First-principles data

| Compound | Space group | Theory | Remark | Result |
|---|---|---|---|---|
| potassium silver bromide (KAg4Br5) | C222_1 | r2SCAN+rVV10 | - | total magnetic moment per formula unit 0.00 μB |
| sodium lanthanum telluride (NaLa4Te5) | Immm | r²SCAN | - | magnetic moment per formula unit 0.00 μB |
| rubidium chromium fluoride (RbCr2F6) | Fd-3m | GGA-PBE | - | total spin moment 7.00 μB/formula unit |
| UPtAs | P63/mmc | BEEF-vdW | the magnetic order is undecided | magnetic moment 2.8 μB per formula unit |